Computed values

Calculations on NiSn₂ [I4/mcm] with PET-OMat-S (machine-learned potential) yield a unit cell volume of 232.3 Å³ and a number of atoms in the cell of 12.

Calculations on Mn2PdO6 [P-31m] with r2SCAN+U+rVV10 yield a unit cell volume (Z = 1) of 96.66 Å³ and a volume per atom of 10.74 Å³.

With DFT-PBEsol, we obtain for MgYAg [P6̄2m] a unit cell volume (Z = 3) of 204.6 Å³.

With SevenNet-l3i5 (machine-learned potential), we obtain for AgNi₄Sn [F4̄3m] a unit cell volume of 326.4 Å³ and a number of formula units Z of 4.

Calculations on Sn₂SrCaNb₄O₁₂ [I4/mmm] with MACE-MPA-0 (machine-learned potential) yield a unit cell volume of 543.3 Å³ and a number of atoms in the cell of 40.

With EAM (force field), we obtain for bcc gold a unit cell volume (2 atoms) of 33.91 Å³.

Calculations on ScAgI₄ [P2/m] with DFT (LDA) yield a unit cell volume of 193.4 Å³ and a number of formula units Z of 1.

With r2SCAN+rVV10, we obtain for Sc₃NiC₄ [Immm] a unit cell volume of 176.5 Å³ and a number of atoms in the cell of 16.

Calculations on Ti₂CuAl [P4/mmm] with PET-OMAD-S (machine-learned potential) yield a unit cell volume (Z = 2) of 118.0 Å³.

With hybrid DFT (HSE06), we obtain for AsGaCl6 [R-3] a unit cell volume (hexagonal axes, Z = 3) of 548.8 Å³.

With SevenNet-0 (machine-learned potential), we obtain for Sr2HgF6 [Immm] a unit cell volume of 291.3 Å³, a number of atoms in the cell of 18 and a volume per atom of 16.18 Å³.

Calculations on HfTa₂C₃ [P6₃/mcm] with DFT (r2SCAN) yield a unit cell volume of 275.8 Å³ and a number of atoms in the cell of 24.